Calculated properties

1. Al3GaO6 (space group P-1, no. 2), substitutional silicon on the gallium site (Si_Ga): r2SCAN with HSE06 band edges (remark: further charges may be stable) unpaired electrons (charge +1) 0.00, unpaired electrons (charge 0) 1
2. Ti3Hf2Sc (space group P-62m, no. 189): r²SCAN states at the Fermi level 0.69 per eV per atom
3. HfRb2I5Br (space group I4mm, no. 107): r2SCAN+rVV10 mean Bader basin volume (Rb) 31.6 Å³, mean Bader basin volume (Hf) 13.6 Å³, mean Bader basin volume (I) 49.4 Å³, mean Bader basin volume (Br) 41.2 Å³
4. Al2Ru3Sc2 (space group C2/m, no. 12): r²SCAN states at the Fermi level 0.22 per eV per atom
5. Ti2TaGe6 (space group C222), Si substituting for Ge (next to 5 Ge, 1 Ta and 4 Ti), 1 in 24: GGA-PBEsol density of states within about 0.4 eV of the Fermi level 0.343 states/eV per atom
6. Cd3HgTe4 (space group P-43m, no. 215), substitutional iron on the cadmium site (Fe_Cd): r2SCAN+rVV10 with HSE06 band edges unpaired electrons (charge +1) 5, unpaired electrons (charge 0) 4
7. monoclinic wolframite-type copper tungstate: r²SCAN field gradient Vzz (Cu) -16.9 ×10²¹ V/m², field gradient's asymmetry (Cu) 0.02, quadrupole coupling size (Cu) 89.8 MHz, highest NQR line (Cu) 44.9 MHz, field gradient Vzz (W) 10.9 ×10²¹ V/m², field gradient's asymmetry (W) 0.73
8. ReBa2LiN4 (space group P2_1/m, no. 11), nitrogen self-interstitial (N_i): HSE transition level above valence band (+1/0) 1.32 eV, transition level below conduction band (+1/0) 1.50 eV, transition level above valence band (0/-1) 2.12 eV, transition level below conduction band (0/-1) 0.70 eV
9. YMnC2 (space group P63/mmc): r²SCAN resistivity times mean free path along worst axis 46.3 ×10⁻¹⁶ Ω m²
10. Au6Cu5Rh (space group Immm, no. 71): r²SCAN mean Bader charge (Rh) 0.00 e, mean Bader charge (Cu) 0.38 e, mean Bader charge (Au) -0.31 e
11. TiBaNaSbO6 (space group P4/nmm, no. 129): r²SCAN net moment 0.00 μB/atom
12. RuNiLaP2 (space group I-4m2, no. 119): r²SCAN plasma frequency 3.08 eV, rms Fermi velocity 2.94 ×10⁵ m/s, resistivity times mean free path 18.1 ×10⁻¹⁶ Ω m², lowest plasma frequency 2.68 eV, highest plasma frequency 3.26 eV, resistivity times mean free path along best axis 17.2 ×10⁻¹⁶ Ω m²
13. GaHf2N (space group P6_3/mmc, no. 194): HSE lowest optical phonon at the zone centre (negative if imaginary) 59.56 cm⁻¹
14. C26H28CoN2O10 (space group P-1, no. 2): r2SCAN+rVV10 quadrupole coupling size (Co) 291 MHz, highest NQR line (Co) 62.2 MHz
15. Sc3Y2Se6 (space group C2/m, no. 12): r²SCAN bulk modulus 69 GPa
16. MgZnO2 (space group P3m1), 4 + 4 superlattice: PBEsol+D3(BJ) volume 11.7 Å³/atom
17. AgPdSn2 (space group P4/mmm): r²SCAN density 9.153 g/cm³, mean distance to the nearest neighbour 2.948 Å, lattice constant a 3.230 Å, lattice constant c 7.856 Å, mean distance from the Pd site to its 12 nearest neighbours 2.996 Å
18. Ga3AlAsSb3 (space group P3m1, no. 156): PET-OMat-S (machine-learned potential) shear modulus (Hill average) 28.47 GPa, Young's modulus (Hill average) 71.08 GPa, Poisson's ratio (Hill average) 0.248, Vickers hardness (empirical estimate) 4.299 GPa, longitudinal speed of sound in a polycrystal 4.161 km/s, transverse speed of sound in a polycrystal 2.408 km/s
19. Ga4NAs3 (space group Pmm2): GFN1-xTB (tight binding) lowest optical phonon at the zone centre (negative if imaginary) 57.18 cm⁻¹
20. (110) GaCuNiRh surface (space group F-43m, no. 216), t_film = 8.2 Å: EV93 (remark: doubtful) density of states within about 0.2 eV of the Fermi level 0.772 states/eV per atom
21. CdSnS2 (space group C2, no. 5): optB88-vdW mean electron mass 0.31 m_e
22. SiGe4C3 (space group I-42m, no. 121), (100)-plane biaxial strain: +4.5%: rSCAN volume 14.9 Å³/atom
23. TcSr2LiO6 (space group P2_1/c, no. 14): r2SCAN shifted to the HSE06 gap calculated onset above band gap 0.30 eV, onset of direct absorption at 10 per μm 2.85 eV, direct absorption at 589 nm 0.00 per μm, efficiency of an ideal solar cell 0.5 μm thick by direct absorption 10.5 %
24. Al2MgAs2Se (space group Imm2, no. 44): r2SCAN+rVV10 density 3.57 g/cm³, energy above competing phases 77 meV/atom, cohesive energy 3.84 eV/atom